Calculated properties

Within r2SCAN meta-GGA, MgNiSi2 (P21/m) is found to have an interband ε_2 averaged over 800–2500 nm of 15.
BaIrZnIn2 (P4/mmm, #123) was studied in r2SCAN meta-GGA, where its unscreened Drude plasma energy equals 2.99 eV, its smallest eigenvalue of the unscreened plasma frequency tensor equals 2.86 eV, its position of the lowest plasmon resonance equals 11.67 eV, its opaque-surface solar absorptance α_sol equals 56 %, its luminous transmittance of a 10 nm thick film equals 25 % and its spectral width of the indefinite-permittivity range equals 0.00 eV.